Fm-3m NiSi2(111) on Fm-3m CaF2(111), fit 3; r2SCAN+rVV10 (remark: this method failed a lab check: work of separation); ideal work of separation 0.324 J/m2
I4/mmm TiAl3(001) on Cm B4C(010); r2SCAN+rVV10 with HSE06 band edges (remark: this method failed a lab check: a barrier's change between two metals on one substrate); electron barrier height 1.75 eV; hole barrier height 2.04 eV
tantalum vanadium sulfide (Ta₄VS₈) (P6₃/mmc, No. 194); r2SCAN meta-GGA; bulk elastic modulus 90 GPa
Cd-La-Y compound Cd₄LaY (F-43m, No. 216), on the lattice of Mg4LaY; HSE06 hybrid DFT; lowest optical phonon frequency at Γ (imaginary shown as negative) 52.32 1/cm
(C₆H₆O₂)(C₁₀H₂N₄) (P-1, No. 2); r2SCAN+rVV10; mean Bader charge on carbon atoms 0.34 e; mean Bader charge on hydrogen atoms 0.24 e; mean Bader charge on oxygen atoms -1.22 e; mean Bader charge on nitrogen atoms -1.25 e
cubic ruthenium aluminide (100)/monoclinic yttrium disilicate (110), lattice match 2; r2SCAN+rVV10 with HSE06 band edges (remark: this method failed a lab check: a barrier's change between two metals on one substrate); electron barrier height 2.44 eV; hole barrier height 4.18 eV
NbGa (Cmcm); DFT (PBEsol); lowest optical phonon frequency at Γ (imaginary shown as negative) 95.01 1/cm
CsCd(SCN)₃ (P2₁/c, No. 14); HSE06 hybrid DFT; theoretical VBM–CBM gap 4.2 eV
Pt-Zn-Ga compound Pt₁₂ZnGa₃ (P4/mmm, No. 123); r2SCAN meta-GGA; real permittivity ε′ at 633 nm 12; absorptive part ε2 of the complex permittivity for 633 nm light 37
La-Pd-Al compound LaPd₂Al₂ (P4/nmm, No. 129); r2SCAN meta-GGA; ħω_ph at 50% of cumulative ρ(77 K) 7.9 meV
barium bismuth zinc oxide (Ba₃Bi₂ZnO₉) (P-3m1, No. 164); r2SCAN meta-GGA; bulk elastic modulus 120 GPa
ruthenium oxide (RuO₂) (Pbcn, No. 60); r2SCAN meta-GGA; −ε1/ε2 at 633 nm 0.51; αs (opaque sample) 52 %; light transmittance τv of a 10 nm layer 58 %; width of the hyperbolic frequency range 0.00 eV; average interband ε₂ between 800 and 2500 nm 30
Mn-Pd-Pt compound Mn₂Pd₃Pt₂ (C2/m, No. 12); r2SCAN meta-GGA; density of states at the Fermi energy including spin-orbit interaction 0.80 per eV per atom
Ti-Zr-Zn compound TiZr₄Zn₃ (P4/mmm, No. 123); HSE06 hybrid DFT (remark: doubtful: it includes the strain energy of another functional's geometry); ΔEf -0.2 eV atom⁻¹
Mn₃Sb₂S₆ (Cmc2₁, No. 36); r2SCAN+rVV10; bulk elastic modulus 42 GPa
barium yttrium manganese oxide (BaYMn₂O₅) (P4/mmm, No. 123); r2SCAN+U; imaginary part of the dielectric constant due to interband transitions at 3 eV 0.50; imaginary part of the dielectric constant due to interband transitions at 5 eV 1.3